| Crystal | Space group | Functional | Result |
|---|---|---|---|
| LaPtIn5 | P4/mmm | r²SCAN | unit-cell volume (7 atoms) 172.5 Å³ |
| LiAgIn2 | Fm-3m | MACE-MPA-0 (machine-learned potential) | unit-cell volume (16 atoms) 327.7 Å³ |
| InGa3P4 | P3m1 | r²SCAN | unit-cell volume 344.8 Å³; number of formula units Z 2 |
| MgHgS2 | P-4m2 | PET-OMat-S (machine-learned potential) | unit-cell volume (4 atoms) 99.65 Å³ |
| Ba6SbSe2I3 | C2/m | r2SCAN+rVV10 | unit-cell volume (Z = 2) 971.5 Å³ |
| Fe3NiAl4 | P4/mmm | r²SCAN | unit-cell volume 98.00 Å³; number of atoms in the cell 8; volume per atom 12.25 Å³ |
| Ti2CuGa2 | P4/mbm | r²SCAN | unit-cell volume (10 atoms) 152.7 Å³ |
| Er2NiSn6 | Cmmm | r²SCAN | unit-cell volume 426.8 Å³; number of formula units Z 2; volume per atom 23.71 Å³ |
| CsRbCaFeH6 | P3m1 | PET-OMat-S (machine-learned potential) | unit-cell volume (Z = 1) 192.4 Å³ |
| RaBe2As2 | I4/mmm | r²SCAN | unit-cell volume 206.7 Å³; number of atoms in the cell 10 |
| Nb3Co8Al | P3m1 | r²SCAN | unit-cell volume 153.4 Å³; number of formula units Z 1 |
| Hf2ZrCrN4 | Pmm2 | GGA-PBE | unit-cell volume (Z = 1) 90.06 Å³ |
| PdSi2 | I4/mmm | LDA | unit-cell volume (6 atoms) 86.59 Å³ |
| SmSe2S | Cmcm | r2SCAN+rVV10 | unit-cell volume 363.8 Å³; number of atoms in the cell 16 |
| ScAl2Ga6 | P6/mmm | r²SCAN | unit-cell volume 155.7 Å³; number of atoms in the cell 9 |
| TaPb6SnSe2 | P-3m1 | r²SCAN | unit-cell volume (Z = 2) 563.0 Å³ |